First-principles data

## L12 Pt3Ti, at 4 gigapascals
HSE06 results
lowest optical phonon frequency at Γ (imaginary shown as negative): 106.2 1/cm

## tetragonal Pd2IrCr (space group P4/mmm, #123)
r2SCAN results
EFG V_zz (Cr): 1.07 ×10²¹ V/m²
η_Q(Cr): 0.00
magnitude of the Cr quadrupole coupling constant: 3.88 MHz
highest-frequency Cr NQR line: 1.94 MHz
EFG V_zz (Pd): -3.34 ×10²¹ V/m²

## tetragonal NiGe3P4 (space group I-42m, #121)
r2SCAN results
average phonon frequency ⟨ω⟩: 257 1/cm
Debye temperature θ_D from the average phonon frequency: 493 K
maximum phonon gap: 69 1/cm
zero-point energy: 47.8 meV/atom
c_V(298 K): 0.431 kJ/(kg K)

## NaAg2(HF2)F2 (space group Fmm2)
r2SCAN results
electron effective mass: 0.55 m_e

## monoclinic lithium orthoantimonate (space group P2/c, #13)
r2SCAN results
rms displacement of O along the a axis at 298 K: 0.080 Å
rms vibrational amplitude of O in the b direction at 298 K: 0.080 Å
rms displacement of O along c at 298 K: 0.077 Å

## Rb2SrCaAs2 (space group P-4m2)
BEEF-vdW results
formation energy from the elements: -0.83 eV/atom

## Na3Cd2NpS6 (space group C2/m)
r2SCAN results
largest magnetic moment from the spin density integrated over an atomic sphere: 2.40 Bohr magnetons

## monoclinic In2Li2GeS6 (space group Cc, #9), based on the r2SCAN crystal structure
evGW0 results
calculated band gap E_g: 3.97 eV
measured: band gap = 3.45 eV

## cubic SnAlCo2 (space group Fm-3m, #225)
r2SCAN results
volume per atom: 13.2 Å³/atom

## monoclinic C16H14K2N6O5 (space group C2, #5), holes
r2SCAN+SOC results
remark: The holes are so heavy that they may hop rather than move in bands, which the calculation assumes
S (900 K, doping 1e+18 cm⁻³): 786 μV K⁻¹
S (900 K, doping 1e+19 cm⁻³): 588 μV K⁻¹
S (900 K, doping 1e+20 cm⁻³): 389 μV K⁻¹
S (900 K, doping 1e+21 cm⁻³): 186 μV K⁻¹

## Rb3Tl2I5 (space group C2/m), Tb on Tl's site
r2SCAN+rVV10 with HSE06 band edges results
remark: further charges may be stable; 4f levels left out
charge-state transition level (2+/1+) referenced to the VBM: 2.96 eV
charge-state transition level (2+/1+) under the CBM: 0.85 eV

## rhombohedral Zn2Mg3Se2Te3 (space group R3m, #160)
PET-OMat-S (machine-learned potential) results
volume per atom: 29.7 Å³/atom

## CoPt2 (space group I4/mmm)
PBEsol results
electrical resistivity at 300 K: 4.1 micro-ohm cm

## fergusonite yttrium orthoniobate
r2SCAN results
E_above_hull: 0.0 meV/atom
energy of cohesion: 7.12 eV/atom
crystal density: 5.53 g/cm3
measured: density = 5.52 g/cm³

## rhombohedral SnTl2Se2 (space group R-3m, #166)
HSE06 results
calculated band gap E_g: 0.00 eV

## HfSiS (space group P4/nmm)
r2SCAN results
elastic constant C11: 279 GPa
elastic constant C12: 76.0 GPa
elastic constant C13: 86.2 GPa
elastic constant C33: 212 GPa
elastic constant C44: 98.9 GPa
elastic constant C66: 133 GPa